First-principles data

Q: What does r2SCAN give for MgNiGe in Pnma, no. 62?
A: The thermal pressure coefficient along the a axis at 300 K is 4.0 MPa/K, the compressive thermal stress along b per unit temperature rise in a fixed cell at 300 K is 4.6 MPa/K and the compressive thermal stress along c per unit temperature rise in a fixed cell at 300 K is 4.7 MPa/K.

Task: estimate the r2SCAN result for SrNi2P2 in I4/mmm, no. 139.
Answer: thermal pressure coefficient along the a axis at 300 K 4.0 MPa/K, compressive thermal stress along b per unit temperature rise in a fixed cell at 300 K 4.0 MPa/K and compressive thermal stress along c per unit temperature rise in a fixed cell at 300 K 2.4 MPa/K

Task: estimate the r2SCAN result for TaPd in P4/nmm.
Answer: thermal pressure coefficient along the a axis at 300 K 4.7 MPa/K, compressive thermal stress along b per unit temperature rise in a fixed cell at 300 K 4.7 MPa/K and compressive thermal stress along c per unit temperature rise in a fixed cell at 300 K 4.9 MPa/K

Q: What does r2SCAN give for α-GaN?
A: The thermal pressure coefficient along the a axis at 300 K is 2.3 MPa/K, the compressive thermal stress along b per unit temperature rise in a fixed cell at 300 K is 2.3 MPa/K and the compressive thermal stress along c per unit temperature rise in a fixed cell at 300 K is 2.1 MPa/K.

Task: estimate the r2SCAN result for LaFeGe3 in I4mm.
Answer: thermal pressure coefficient along the a axis at 300 K 3.6 MPa/K, compressive thermal stress along b per unit temperature rise in a fixed cell at 300 K 3.6 MPa/K and compressive thermal stress along c per unit temperature rise in a fixed cell at 300 K 3.0 MPa/K

Q: What does r2SCAN give for C40 NbSi2 in P6222, no. 180?
A: The thermal pressure coefficient along the a axis at 300 K is 3.8 MPa/K, the compressive thermal stress along b per unit temperature rise in a fixed cell at 300 K is 3.8 MPa/K and the compressive thermal stress along c per unit temperature rise in a fixed cell at 300 K is 4.5 MPa/K.

Task: estimate the r2SCAN result for Ti5Si3 in P63/mcm.
Answer: thermal pressure coefficient along the a axis at 300 K 2.7 MPa/K, compressive thermal stress along b per unit temperature rise in a fixed cell at 300 K 2.7 MPa/K and compressive thermal stress along c per unit temperature rise in a fixed cell at 300 K 4.3 MPa/K

Q: What does r²SCAN+U give for Sr2MnSi2O7 in P-421m?
A: The thermal pressure coefficient along the a axis at 300 K is 2.5 MPa/K, the compressive thermal stress along b per unit temperature rise in a fixed cell at 300 K is 2.5 MPa/K and the compressive thermal stress along c per unit temperature rise in a fixed cell at 300 K is 2.6 MPa/K.